Simulation summary

Q: What does r²SCAN give for CsTcF5 (space group Pmc21)?
A: The mean field temperature is 74 K, the Curie Weiss temperature is -77 K, the magnon bandwidth is 13 meV and the fastest magnon speed is 5.4 km/s.

Task: estimate the r²SCAN result for Cs3Ag2Cl2F5 (space group I4/mmm).
Answer: mean field temperature 303 K